Computed values

Within r2SCAN, monoclinic As2O7SrZn (P2_1/c) is found to have an isochoric heat capacity (50 K) of 41 J/(mol K), an isochoric heat capacity (100 K) of 98 J/(mol K), an isochoric heat capacity (200 K) of 166 J/(mol K), an isochoric heat capacity (298 K) of 204 J/(mol K), an isochoric heat capacity (600 K) of 250 J/(mol K) and an isochoric heat capacity (1000 K) of 264 J/(mol K).
orthorhombic HNaO4SiZn (P2_12_12_1) was studied in r2SCAN, where its isochoric heat capacity (50 K) equals 24.0 J/(mol K), its isochoric heat capacity (100 K) equals 60.0 J/(mol K), its isochoric heat capacity (200 K) equals 104.0 J/(mol K), its isochoric heat capacity (298 K) equals 129.6 J/(mol K), its isochoric heat capacity (600 K) equals 167.2 J/(mol K) and its isochoric heat capacity (1000 K) equals 183.2 J/(mol K).
Within r2SCAN, HoScS3 (Pnma) is found to have an isochoric heat capacity (50 K) of 28.0 J/(mol K), an isochoric heat capacity (100 K) of 66.0 J/(mol K), an isochoric heat capacity (200 K) of 102.0 J/(mol K), an isochoric heat capacity (298 K) of 113.5 J/(mol K), an isochoric heat capacity (600 K) of 121.5 J/(mol K) and an isochoric heat capacity (1000 K) of 123.5 J/(mol K).
Within r2SCAN+rVV10, BAsO3 (P-1) is found to have an isochoric heat capacity (50 K) of 14.5 J/(mol K), an isochoric heat capacity (100 K) of 32.0 J/(mol K), an isochoric heat capacity (200 K) of 59.0 J/(mol K), an isochoric heat capacity (298 K) of 77.5 J/(mol K), an isochoric heat capacity (600 K) of 105.0 J/(mol K) and an isochoric heat capacity (1000 K) of 116.5 J/(mol K).
hexagonal CCaK2O8Si2 (P6_322) was studied in r2SCAN, where its isochoric heat capacity (50 K) equals 48 J/(mol K), its isochoric heat capacity (100 K) equals 119 J/(mol K), its isochoric heat capacity (200 K) equals 195 J/(mol K), its isochoric heat capacity (298 K) equals 237 J/(mol K), its isochoric heat capacity (600 K) equals 301 J/(mol K) and its isochoric heat capacity (1000 K) equals 329 J/(mol K).
monoclinic GaO9P3 (P2_1/c) was studied in r2SCAN, where its isochoric heat capacity (50 K) equals 26 J/(mol K), its isochoric heat capacity (100 K) equals 73 J/(mol K), its isochoric heat capacity (200 K) equals 150 J/(mol K), its isochoric heat capacity (298 K) equals 198 J/(mol K), its isochoric heat capacity (600 K) equals 272 J/(mol K) and its isochoric heat capacity (1000 K) equals 302 J/(mol K).
Within r2SCAN, monoclinic HgMoO4 (C2/c) is found to have an isochoric heat capacity (50 K) of 31.2 J/(mol K), an isochoric heat capacity (100 K) of 60.6 J/(mol K), an isochoric heat capacity (200 K) of 94.8 J/(mol K), an isochoric heat capacity (298 K) of 114.0 J/(mol K), an isochoric heat capacity (600 K) of 137.4 J/(mol K) and an isochoric heat capacity (1000 K) of 144.6 J/(mol K).
rhombohedral Ac3Cs3Se8Th (R-3m) was studied in r2SCAN+rVV10, where its isochoric heat capacity (50 K) equals 204 J/(mol K), its isochoric heat capacity (100 K) equals 312 J/(mol K), its isochoric heat capacity (200 K) equals 357 J/(mol K), its isochoric heat capacity (298 K) equals 366 J/(mol K), its isochoric heat capacity (600 K) equals 372 J/(mol K) and its isochoric heat capacity (1000 K) equals 374 J/(mol K).
Within r2SCAN, α-As2BaZn2 is found to have an isochoric heat capacity (50 K) of 50.0 J/(mol K), an isochoric heat capacity (100 K) of 92.0 J/(mol K), an isochoric heat capacity (200 K) of 114.5 J/(mol K), an isochoric heat capacity (298 K) of 120.0 J/(mol K), an isochoric heat capacity (600 K) of 123.5 J/(mol K) and an isochoric heat capacity (1000 K) of 124.5 J/(mol K).
Within r2SCAN, HgZn2O3 (Fdd2) is found to have an isochoric heat capacity (50 K) of 36.6 J/(mol K), an isochoric heat capacity (100 K) of 64.8 J/(mol K), an isochoric heat capacity (200 K) of 105.0 J/(mol K), an isochoric heat capacity (298 K) of 124.8 J/(mol K), an isochoric heat capacity (600 K) of 142.8 J/(mol K) and an isochoric heat capacity (1000 K) of 147.0 J/(mol K).
Within r2SCAN+U, orthorhombic perovskite CrLaO3 is found to have an isochoric heat capacity (50 K) of 14.0 J/(mol K), an isochoric heat capacity (100 K) of 39.5 J/(mol K), an isochoric heat capacity (200 K) of 78.0 J/(mol K), an isochoric heat capacity (298 K) of 97.5 J/(mol K), an isochoric heat capacity (600 K) of 116.5 J/(mol K) and an isochoric heat capacity (1000 K) of 121.5 J/(mol K). Experimentally, it has a heat capacity of 110.53 J/(mol K) (300 K).
rhombohedral Na2O11Ta4 (R-3c) was studied in r2SCAN, where its isochoric heat capacity (50 K) equals 61 J/(mol K), its isochoric heat capacity (100 K) equals 148 J/(mol K), its isochoric heat capacity (200 K) equals 264 J/(mol K), its isochoric heat capacity (298 K) equals 325 J/(mol K), its isochoric heat capacity (600 K) equals 391 J/(mol K) and its isochoric heat capacity (1000 K) equals 411 J/(mol K).
Within r2SCAN+rVV10, AgB4O6F (C2) is found to have an isochoric heat capacity (50 K) of 41 J/(mol K), an isochoric heat capacity (100 K) of 76 J/(mol K), an isochoric heat capacity (200 K) of 125 J/(mol K), an isochoric heat capacity (298 K) of 164 J/(mol K), an isochoric heat capacity (600 K) of 238 J/(mol K) and an isochoric heat capacity (1000 K) of 272 J/(mol K).
Within r2SCAN, La3GaO6 (Cmc21) is found to have an isochoric heat capacity (50 K) of 40 J/(mol K), an isochoric heat capacity (100 K) of 100 J/(mol K), an isochoric heat capacity (200 K) of 174 J/(mol K), an isochoric heat capacity (298 K) of 207 J/(mol K), an isochoric heat capacity (600 K) of 237 J/(mol K) and an isochoric heat capacity (1000 K) of 245 J/(mol K).
Within r2SCAN+rVV10, Ca2ZrSe4 (Pbam) is found to have an isochoric heat capacity (50 K) of 60.2 J/(mol K), an isochoric heat capacity (100 K) of 121.8 J/(mol K), an isochoric heat capacity (200 K) of 157.5 J/(mol K), an isochoric heat capacity (298 K) of 166.6 J/(mol K), an isochoric heat capacity (600 K) of 172.9 J/(mol K) and an isochoric heat capacity (1000 K) of 173.6 J/(mol K).
cubic C6Mn23 (Fm-3m) was studied in r2SCAN, where its isochoric heat capacity (50 K) equals 72 J/(mol K), its isochoric heat capacity (100 K) equals 281 J/(mol K), its isochoric heat capacity (200 K) equals 525 J/(mol K), its isochoric heat capacity (298 K) equals 618 J/(mol K), its isochoric heat capacity (600 K) equals 693 J/(mol K) and its isochoric heat capacity (1000 K) equals 713 J/(mol K).
Within r2SCAN+rVV10, hexagonal K6MnSe4 (P6_3mc) is found to have an isochoric heat capacity (50 K) of 126 J/(mol K), an isochoric heat capacity (100 K) of 216 J/(mol K), an isochoric heat capacity (200 K) of 257 J/(mol K), an isochoric heat capacity (298 K) of 266 J/(mol K), an isochoric heat capacity (600 K) of 273 J/(mol K) and an isochoric heat capacity (1000 K) of 274 J/(mol K).
Within r2SCAN+rVV10, LuNb6Cl18 (R-3) is found to have an isochoric heat capacity (50 K) of 140 J/(mol K), an isochoric heat capacity (100 K) of 338 J/(mol K), an isochoric heat capacity (200 K) of 515 J/(mol K), an isochoric heat capacity (298 K) of 570 J/(mol K), an isochoric heat capacity (600 K) of 610 J/(mol K) and an isochoric heat capacity (1000 K) of 618 J/(mol K).
Within r2SCAN, BaSr3F8 (Pm-3m) is found to have an isochoric heat capacity (50 K) of 55 J/(mol K), an isochoric heat capacity (100 K) of 156 J/(mol K), an isochoric heat capacity (200 K) of 246 J/(mol K), an isochoric heat capacity (298 K) of 274 J/(mol K), an isochoric heat capacity (600 K) of 293 J/(mol K) and an isochoric heat capacity (1000 K) of 296 J/(mol K).
Within r2SCAN, CuInGeS4 (I-4) is found to have an isochoric heat capacity (50 K) of 47.6 J/(mol K), an isochoric heat capacity (100 K) of 92.4 J/(mol K), an isochoric heat capacity (200 K) of 140.0 J/(mol K), an isochoric heat capacity (298 K) of 156.8 J/(mol K), an isochoric heat capacity (600 K) of 170.1 J/(mol K) and an isochoric heat capacity (1000 K) of 172.9 J/(mol K).
monoclinic MnO8P2Ti (P2_1/m) was studied in r2SCAN+U, where its isochoric heat capacity (50 K) equals 24 J/(mol K), its isochoric heat capacity (100 K) equals 74 J/(mol K), its isochoric heat capacity (200 K) equals 149 J/(mol K), its isochoric heat capacity (298 K) equals 194 J/(mol K), its isochoric heat capacity (600 K) equals 259 J/(mol K) and its isochoric heat capacity (1000 K) equals 283 J/(mol K).
tetragonal Cu2Sc (I4/mmm) was studied in r2SCAN, where its isochoric heat capacity (50 K) equals 21.9 J/(mol K), its isochoric heat capacity (100 K) equals 48.3 J/(mol K), its isochoric heat capacity (200 K) equals 66.0 J/(mol K), its isochoric heat capacity (298 K) equals 70.5 J/(mol K), its isochoric heat capacity (600 K) equals 73.8 J/(mol K) and its isochoric heat capacity (1000 K) equals 74.4 J/(mol K).
Within r2SCAN, AlC2Zr3 MAX phase is found to have an isochoric heat capacity (50 K) of 18.6 J/(mol K), an isochoric heat capacity (100 K) of 55.8 J/(mol K), an isochoric heat capacity (200 K) of 99.6 J/(mol K), an isochoric heat capacity (298 K) of 120.6 J/(mol K), an isochoric heat capacity (600 K) of 141.0 J/(mol K) and an isochoric heat capacity (1000 K) of 146.4 J/(mol K).
Within r2SCAN+rVV10, NbIrS4 (Pmn21) is found to have an isochoric heat capacity (50 K) of 21.6 J/(mol K), an isochoric heat capacity (100 K) of 60.6 J/(mol K), an isochoric heat capacity (200 K) of 111.6 J/(mol K), an isochoric heat capacity (298 K) of 130.2 J/(mol K), an isochoric heat capacity (600 K) of 144.6 J/(mol K) and an isochoric heat capacity (1000 K) of 147.6 J/(mol K).
Within r2SCAN, tetragonal BiGaPt2Zr2 (I-42d) is found to have an isochoric heat capacity (50 K) of 51.0 J/(mol K), an isochoric heat capacity (100 K) of 105.0 J/(mol K), an isochoric heat capacity (200 K) of 135.6 J/(mol K), an isochoric heat capacity (298 K) of 143.4 J/(mol K), an isochoric heat capacity (600 K) of 148.2 J/(mol K) and an isochoric heat capacity (1000 K) of 148.8 J/(mol K).
rhombohedral LuTe2Tl (R-3m) was studied in r2SCAN+rVV10, where its isochoric heat capacity (50 K) equals 63.6 J/(mol K), its isochoric heat capacity (100 K) equals 87.6 J/(mol K), its isochoric heat capacity (200 K) equals 96.4 J/(mol K), its isochoric heat capacity (298 K) equals 98.4 J/(mol K), its isochoric heat capacity (600 K) equals 99.2 J/(mol K) and its isochoric heat capacity (1000 K) equals 99.6 J/(mol K).
Within r2SCAN, PtSO4 (P42/m) is found to have an isochoric heat capacity (50 K) of 18.6 J/(mol K), an isochoric heat capacity (100 K) of 39.6 J/(mol K), an isochoric heat capacity (200 K) of 72.6 J/(mol K), an isochoric heat capacity (298 K) of 94.8 J/(mol K), an isochoric heat capacity (600 K) of 127.8 J/(mol K) and an isochoric heat capacity (1000 K) of 141.0 J/(mol K).
Within r2SCAN, cubic antiperovskite Mg3NSb is found to have an isochoric heat capacity (50 K) of 19.5 J/(mol K), an isochoric heat capacity (100 K) of 54.5 J/(mol K), an isochoric heat capacity (200 K) of 93.0 J/(mol K), an isochoric heat capacity (298 K) of 108.0 J/(mol K), an isochoric heat capacity (600 K) of 120.0 J/(mol K) and an isochoric heat capacity (1000 K) of 123.0 J/(mol K).
Ba2Cu2ZrSe5 (C2/m) was studied in r2SCAN+rVV10, where its isochoric heat capacity (50 K) equals 107 J/(mol K), its isochoric heat capacity (100 K) equals 188 J/(mol K), its isochoric heat capacity (200 K) equals 231 J/(mol K), its isochoric heat capacity (298 K) equals 241 J/(mol K), its isochoric heat capacity (600 K) equals 247 J/(mol K) and its isochoric heat capacity (1000 K) equals 249 J/(mol K).
monoclinic CeLiO2 (P2_1/c) was studied in r2SCAN+U, where its isochoric heat capacity (50 K) equals 12.0 J/(mol K), its isochoric heat capacity (100 K) equals 34.8 J/(mol K), its isochoric heat capacity (200 K) equals 67.2 J/(mol K), its isochoric heat capacity (298 K) equals 81.6 J/(mol K), its isochoric heat capacity (600 K) equals 94.4 J/(mol K) and its isochoric heat capacity (1000 K) equals 98.0 J/(mol K).
Within r2SCAN, rhombohedral BiInO3 (R-3) is found to have an isochoric heat capacity (50 K) of 24.5 J/(mol K), an isochoric heat capacity (100 K) of 53.5 J/(mol K), an isochoric heat capacity (200 K) of 90.0 J/(mol K), an isochoric heat capacity (298 K) of 105.5 J/(mol K), an isochoric heat capacity (600 K) of 119.0 J/(mol K) and an isochoric heat capacity (1000 K) of 122.5 J/(mol K).
Within r2SCAN, Zr9S2 (I41/amd) is found to have an isochoric heat capacity (50 K) of 74 J/(mol K), an isochoric heat capacity (100 K) of 173 J/(mol K), an isochoric heat capacity (200 K) of 240 J/(mol K), an isochoric heat capacity (298 K) of 257 J/(mol K), an isochoric heat capacity (600 K) of 270 J/(mol K) and an isochoric heat capacity (1000 K) of 273 J/(mol K).